Compound & Space group & Method & Result \\
\hline
TaSiSe2 & P6_3/mmc & BEEF-vdW & cell volume V (8 atoms) 175.0 Å³; volume per atom 21.88 Å³ \\
V6CoPd & Pm-3 & SevenNet-l3i5 (machine-learned potential) & volume of the conventional unit cell (Z = 1) 105.1 Å³; volume per atom 13.14 Å³ \\
Ti2ZrHfO8 & Pm & MACE-MPA-0+D3(BJ) (machine-learned potential) & cell volume V (12 atoms) 139.7 Å³ \\
YAlF6 & Fm-3m & HSE & unit cell volume (Z = 4) 502.7 Å³ \\
TlFeO2 & I-42d & r²SCAN & conventional cell volume 262.2 Å³; number of atoms in the cell 16 \\
Ba5Ir2 & C2/c & r²SCAN & cell volume (28 atoms) 1067 Å³ \\
PbSiC2 & R3m & GGA-PBE & volume of the unit cell (hexagonal axes, 12 atoms) 172.5 Å³; volume per atom 14.37 Å³ \\
HgV3 & Pm-3n & SevenNet-0 (machine-learned potential) & cell volume 124.6 Å³; number of formula units Z 2 \\
InPt4Fe3 & Pmmm & PET-OMat-S (machine-learned potential) & volume of the unit cell (Z = 1) 120.4 Å³ \\
AlTl2H5 & P4/mmm & HSE & unit cell volume (Z = 1) 126.9 Å³ \\
Ti2O3(SO4) & I4/mcm & r2SCAN+rVV10 & cell volume (40 atoms) 459.2 Å³ \\
Co2USi2 & I4/mmm & r²SCAN & unit cell volume (Z = 2) 147.8 Å³ \\
Rb2K2SeSO6 & P3m1 & r²SCAN & unit-cell volume (12 atoms) 237.4 Å³ \\
La4SbP2Se & P2/m & MS0 & cell volume (Z = 1) 236.3 Å³ \\
CsCl-type CuY & - & rVV10 & volume of the conventional unit cell 42.50 Å³; number of formula units Z 1; volume per atom 21.25 Å³ \\
In3CoSm & P4/mmm & GGA-PBE & unit-cell volume 327.9 Å³; number of formula units Z 3 \\